Simulation summary

IrZr5 (space group No. 12) | r2SCAN meta-GGA | formation energy from the elements: -0.3 eV atom⁻¹
CrGe2LiO6 (space group No. 15) | r2SCAN+U | formation energy from the elements: -2.1 eV atom⁻¹